DFT results

ScRuGa5 (space group P4/mmm)
functional: MS1
cell volume (Z = 1): 118.2 Å³

A15 triniobium aluminide (space group Pm$\bar{3}$n)
functional: CHGNet 0.3.0 (machine-learned potential)
cell volume (8 atoms): 141.4 Å³